Calculated properties

compound, space group, theory, result
Cs4Sc6CCl13, I41/amd, r2SCAN+rVV10, Bader volume averaged over Cs sites 34.3 Å^3; Bader volume averaged over Sc sites 11.0 Å^3; Bader volume averaged over C sites 18.8 Å^3; Bader volume averaged over Cl sites 28.4 Å^3
Au2La4O9, #60, r2SCAN, Bader volume averaged over La sites 18.7 Å^3; Bader volume averaged over Au sites 16.7 Å^3; Bader volume averaged over O sites 13.9 Å^3